Computed values

Q: What does r2SCAN give for K4HfSb2F14 (P-1)?
A: The volume of the conventional unit cell (21 atoms) is 342.9 Å³.

Task: estimate the PBEsol result for GaBi (P4/mmm).
Answer: volume of the conventional unit cell 49.75 Å³ and number of formula units Z 1

Q: What does PBE give for Mo?
A: The volume of the conventional unit cell (2 atoms) is 31.48 Å³ and the volume per atom is 15.74 Å³.

Q: What does rVV10 give for Au2BrI (P-42_1m)?
A: The volume of the conventional unit cell is 243.6 Å³ and the number of formula units Z is 2.

Task: estimate the r2SCAN result for Ba6Ir2Au (P-31m).
Answer: volume of the conventional unit cell (Z = 1) 393.7 Å³

Q: What does mBEEF give for TiAuB (P-3m1)?
A: The volume of the conventional unit cell is 76.79 Å³ and the number of atoms in the cell is 6.

Task: estimate the PBEsol result for Li2Ga2Se3Te (C2).
Answer: volume of the conventional unit cell 391.8 Å³ and number of formula units Z 2

Task: estimate the HISS result for ZrCoNi6 (P4/mmm).
Answer: volume of the conventional unit cell (8 atoms) 97.91 Å³

Task: estimate the PBEsol result for SbGa2PAs2 (Imm2).
Answer: volume of the conventional unit cell 309.3 Å³ and number of formula units Z 2

Q: What does MACE-MPA-0 (machine-learned potential) give for Ca2TiSnO6 (R3m)?
A: The volume of the conventional unit cell (hexagonal axes) is 382.3 Å³ and the number of atoms in the cell is 30.

Q: What does r2SCAN+rVV10 give for NbIrGe (Pnma)?
A: The volume of the conventional unit cell is 185.5 Å³, the number of formula units Z is 4 and the volume per atom is 15.46 Å³.

Task: estimate the r2SCAN result for Li2UMo2O10 (P-1).
Answer: volume of the conventional unit cell 227.8 Å³ and number of atoms in the cell 15

Task: estimate the PBE result for LiTaO3 (Pnma).
Answer: volume of the conventional unit cell 214.7 Å³, number of formula units Z 4 and volume per atom 10.74 Å³

Task: estimate the SOGGA result for Ca5Au4Mg (P4/mmm).
Answer: volume of the conventional unit cell (Z = 1) 240.4 Å³ and volume per atom 24.04 Å³

Q: What does r2SCAN+rVV10 give for HgIn4P4S (R3m)?
A: The volume of the conventional unit cell (hexagonal axes, 30 atoms) is 765.3 Å³.

Task: estimate the PET-OMat-S+D3(BJ) (machine-learned potential) result for Sb2S3 (C2/m).
Answer: volume of the conventional unit cell 478.0 Å³, number of formula units Z 4 and volume per atom 23.90 Å³

Task: estimate the MACE-MPA-0 (machine-learned potential) result for Sn5GeSi2C4 (P1).
Answer: volume of the conventional unit cell (12 atoms) 228.4 Å³ and volume per atom 19.03 Å³

Task: estimate the r2SCAN result for Zr6ScGa2N3 (C2/m).
Answer: volume of the conventional unit cell (24 atoms) 401.4 Å³

Task: estimate the PET-OMat-S (machine-learned potential) result for PdAu4Cu3Sn4 (C2/m).
Answer: volume of the conventional unit cell (Z = 2) 453.9 Å³

Q: What does BEEF-vdW give for MgLa2 (I4/mmm)?
A: The volume of the conventional unit cell (Z = 2) is 201.2 Å³.

Q: What does r2SCAN give for MgIrPdZn (F-43m)?
A: The volume of the conventional unit cell (Z = 4) is 228.3 Å³ and the volume per atom is 14.27 Å³.

Q: What does r2SCAN give for InBN2 (I-42d)?
A: The volume of the conventional unit cell (16 atoms) is 154.3 Å³.

Task: estimate the LDA result for Ti2GeAsTe2 (P-4m2).
Answer: volume of the conventional unit cell (6 atoms) 119.2 Å³

Q: What does MACE-MPA-0 (machine-learned potential) give for MgSn2ZnO4 (Pmmm)?
A: The volume of the conventional unit cell is 109.8 Å³, the number of formula units Z is 1 and the volume per atom is 13.72 Å³.